First-principles data

Formula	Space group	Functional	Result
Ba2Ag4Ga3Sn	P-4m2	DFT-r2SCAN	ΔE_hull 72 meV atom⁻¹; atomisation energy per atom 3.05 eV/atom; total DOS at the Fermi energy 0.58 per eV per atom; Sommerfeld parameter γ from the bare DOS at E_F 13.7 mJ/(mol K²); ρ 7.07 g cm⁻³; formation energy with SOC -0.321 eV/atom
Mg4RuPtGe2	P-6m2	DFT-r2SCAN	ΔE_hull 44 meV atom⁻¹; atomisation energy per atom 3.78 eV/atom; total DOS at the Fermi energy 0.21 per eV per atom; Sommerfeld parameter γ from the bare DOS at E_F 3.92 mJ/(mol K²); ρ 6.36 g cm⁻³; formation energy with SOC -0.455 eV/atom
Ag4AlY	F-43m	DFT-r2SCAN	ΔE_hull 115 meV atom⁻¹; atomisation energy per atom 3.35 eV/atom; total DOS at the Fermi energy 0.08 per eV per atom; Sommerfeld parameter γ from the bare DOS at E_F 1.20 mJ/(mol K²); ρ 7.81 g cm⁻³
LaBi3Mn4O12	Pm	DFT-r2SCAN	ΔE_hull 40 meV atom⁻¹; atomisation energy per atom 4.89 eV/atom; total DOS at the Fermi energy 0.12 per eV per atom; Sommerfeld parameter γ from the bare DOS at E_F 5.8 mJ/(mol K²); ρ 8.20 g cm⁻³; formation energy with SOC -1.923 eV/atom